With HSE06, with r2SCAN's spin-orbit correction, we obtain for α-GeSe (Pnma) (wavelength: 670, thickness: 2500, diameter: 30, bias: 5, gap: HSE06, bands: semilocal) a theoretical photodiode band gap of 1.33 eV.
Calculations on Ca$_2$Pb$_3$O$_8$ (C2/m) with HSE06, with r2SCAN's spin-orbit correction yield a theoretical photodiode band gap of 2.49 eV.